Calculated properties

Calculations on Li7Nb8O24 (P1, no. 1) with r2SCAN yield a calculated band gap of 1.00 eV.
Calculations on YbCo(OH)2Cl2 (Pm, no. 6) with r²SCAN+U+rVV10 yield a calculated band gap of 0.00 eV.
Calculations on LaMg2Pt2 (I4/mmm, no. 139) with r2SCAN yield a calculated band gap of 0.00 eV.
Calculations on Y4N3 (R-3m) with r²SCAN+rVV10 yield a calculated band gap of 0.00 eV.
With HSE06, we obtain for HgGeSb2 (I-42d) a calculated band gap of 0.00 eV.
Calculations on KCuS(001) surface (Pnma, no. 62) (12.4 Å film) with HISS yield a calculated band gap of 2.72 eV.
Calculations on In7GeIrO8 (F-43m) with HSE06 yield a calculated band gap of 1.41 eV.
Calculations on InSBr (R3m) with HSE06+D3 yield a calculated band gap of 2.29 eV.